Calculated properties

rhombohedral FeInF6 (R-3m) / optPBE-vdW (remark: not the ground state) / net magnetisation per formula unit 4.99 μ_B
orthorhombic MgGeAs2 (magnesium germanium arsenide) (P2_12_12_1) / r2SCAN+rVV10 / net magnetisation per formula unit 0.00 μ_B
trigonal SrCu2S2 (P-3m1) / r2SCAN+rVV10 / net magnetisation per formula unit 0.00 μ_B
Cr5Te5S3 (Cm) / DFT-PBE (remark: another spin order may be lower) / net magnetisation per formula unit 14.08 μ_B